First-principles data

We ran r²SCAN on W5Mo3 (P4/mmm) and found that its compression modulus is 303 GPa.
Experimentally, CuI (F-43m) has a bulk modulus of 35.5 GPa. When γ-CuI (F-43m) is calculated with r²SCAN, the compression modulus is 44 GPa.
We ran r²SCAN on ordered SrMg0.5Zn1.5 (Imm2) and found that its shortest Zn–Zn distance is 2.54 Å, its nearest-neighbour bond length d(Mg–Zn) is 2.74 Å and its nearest-neighbour bond length d(Sr–Zn) is 3.40 Å.
When S_N in h-BN (P63/mmc) is calculated with r2SCAN+rVV10 with HSE06 band edges (remark: The perfect crystal gains by a distortion that a defect or a carrier set off in another calculation, so it is probably unstable at 0 K, and these numbers are for the undistorted form), the photoluminescence linewidth at room temperature for recombination of a valence-band hole with the defect in charge state 0 is 0.54 eV.
When ScHSSe (Cmc21) is calculated with r2SCAN+rVV10, the me* is 1.03 mₑ.
We ran r2SCAN+U on KVF4 (Pna21) and found that its energy above the convex hull is 0.0 meV atom⁻¹ and its mass per unit volume is 3.05 g/cm³.
When InOsO4 (P2/c) is calculated with r²SCAN (remark: not an altermagnet), the transport spin polarization for the optimal current direction is 0.00 %, the maximal altermagnetic spin-splitting energy is 0.00 eV and the mean altermagnetic band splitting is 0.000 eV.
When Sr2Au3GaGe4 (P-4m2) is calculated with r²SCAN, the real permittivity ε′ at 633 nm is 0.07 and the dielectric loss factor ε″ at 633 nm wavelength is 15.
We ran r2SCAN+D3(BJ) on ZrHfS3Se (Cm) and found that its mass per unit volume is 5.302 g/cm³, its mean NN distance is 2.559 Å, its lattice parameter along the a axis is 24.67 Å, its length of lattice vector b is 3.675 Å, its lattice parameter c is 6.362 Å and its lattice angle β of the conventional cell is 104.9 degrees.
We ran r2SCAN and HSE06 on GdBiO3 (Cm) (remark: signs depend on the cell's orientation) and found that its piezoelectric stress coefficient e11 is -0.98 C/m², its piezoelectric stress coefficient e12 is 0.14 C/m², its piezoelectric stress coefficient e13 is -0.05 C/m², its piezoelectric stress coefficient e15 is 0.08 C/m², its piezoelectric stress coefficient e24 is 0.51 C/m² and its piezoelectric stress coefficient e26 is -0.45 C/m².
We ran mBEEF on a thin film exposing the (001) face of SrNi2In2 (around 10 Å in thickness, indices relative to the ordered structure's axes, outermost In exchanged for Al) and found that its work function φ is 4.24 eV.
When Ba2BiAlSe5 (Cmc21) is calculated with r2SCAN+rVV10, the elastic constant C11 is 84.4 GPa, the elastic constant C12 is 26.2 GPa, the elastic constant C13 is 32.9 GPa, the elastic constant C22 is 57.1 GPa, the elastic constant C23 is 31.6 GPa and the elastic constant C33 is 53.5 GPa.
We ran r²SCAN on HoNi2B2C (112) (I4/mmm) (B-terminated, with HoNi2C beneath) and found that its mean tensile surface stress (τ11 + τ22)/2 is 1.9 N/m.
When K2PbSe2O8 (R-3m) is calculated with PBEsol, the calculated bandgap is 3.50 eV.
We ran r²SCAN on Nb2Se3 (C2/m) and found that its mean atoms-in-molecules (AIM) basin volume for Nb is 14.4 Å³ and its mean atoms-in-molecules (AIM) basin volume for Se is 25.0 Å³.
We ran r2SCAN+rVV10 with HSE06 band edges on V_H in C2H8NNaO6P2 (P-1) (2i site at (0.25, 0.92, 0.98), in equilibrium with the host's decomposition products) and found that its midgap formation energy is 0.56 eV.